## doubly ordered perovskite WNiHoNaO<sub>6</sub>, T/K = 300
r²SCAN+U results
frequency below which heat is carried (50%): 49 cm-1
frequency below which heat is carried (90%): 127 cm-1

## orthorhombic FeCaOSe [Cmc2<sub>1</sub>, orthorhombic]
r²SCAN and HSE06 results
highest polar longitudinal frequency: 626 cm-1